r2SCAN+rVV10 with HSE06 band edges predicts that Er_i in double perovskite Cs2NaErCl6 (at the defect's most favorable μ limit) has a formation energy with Fermi level at valence band top (charge +1) of -1.34 eV, a formation energy with Fermi level at valence band top (charge 0) of 4.08 eV and a formation energy with Fermi level at valence band top (charge -1) of 10.26 eV.